Calculated properties

| crystal | space group | functional | result |
|---|---|---|---|
| RhInSn | I4/mmm | r²SCAN | mean Bader atomic volume of rhodium 20.6 Å³; mean Bader atomic volume of indium 21.3 Å³; mean Bader atomic volume of tin 21.4 Å³ |
| rhombohedral Cs3Ce3PuSe8 | R-3m | r²SCAN+rVV10 | mean Bader atomic volume of cesium 39.0 Å³; mean Bader atomic volume of cerium 20.9 Å³; mean Bader atomic volume of plutonium 21.6 Å³; mean Bader atomic volume of selenium 39.4 Å³ |